Formula, Symmetry, Case, Theory, Softest optical mode frequency at q = 0 (negative if unstable) [cm^-1]
Fe6GaSi, No. 166, -, PET-OMat-S (machine-learned potential), 133.0
V2O5 (vanadium pentoxide), No. 2, +2% axial strain along [100] at fixed cross-section, PET-OMat-S+D3(BJ) (machine-learned potential), 71.00